Calculated properties

NiRuZnAl (F-43m) was studied in DFT (r2SCAN), where its unit cell volume (Z = 4) equals 200.0 Å³ and its volume per atom equals 12.50 Å³.
Within r2SCAN+rVV10, VMoPd8 (P4/m) is found to have a unit cell volume (Z = 1) of 144.5 Å³.
IrCu (P4/nmm, No. 129) was studied in LAK, where its cell volume V (4 atoms) equals 54.12 Å³.
Within MACE-MPA-0 (machine-learned potential), tetranickel nitride (Ni4N) (P-43m, No. 215) is found to have a unit cell volume (Z = 1) of 51.82 Å³ and a volume per atom of 10.36 Å³.
TaPd2Zn (P4/mmm) was studied in DFT-PBEsol, where its unit cell volume equals 58.92 Å³, its number of formula units Z equals 1 and its volume per atom equals 14.73 Å³.
rutile SnO2 (P42/mnm) was studied in DFT-PBE, where its conventional cell volume equals 75.48 Å³ and its number of formula units Z equals 2.
Within DFT (r2SCAN), Ba2O(SO4) (P21/c, No. 14) is found to have a volume of the unit cell of 566.1 Å³ and a number of formula units Z of 4.
Within HSE06+D3(BJ), ZrSnPt3Se10 (P3m1, No. 156) is found to have a volume of the unit cell (15 atoms) of 316.8 Å³.
Within DFT (r2SCAN), La3CuO4N (C2/m, No. 12) is found to have a conventional cell volume of 547.2 Å³ and a number of atoms in the cell of 36.
HfNbNiSi3 (Amm2) was studied in DFT-PBEsol, where its cell volume V (12 atoms) equals 179.9 Å³ and its volume per atom equals 14.99 Å³.
zinc-blende GaSb (F-43m) was studied in DFT-PBEsol, where its cell volume (Z = 4) equals 228.3 Å³.
Sc5Bi2Sb2Te (C2/m, No. 12) was studied in DFT-PBEsol, where its conventional cell volume equals 501.4 Å³, its number of formula units Z equals 2 and its volume per atom equals 25.07 Å³.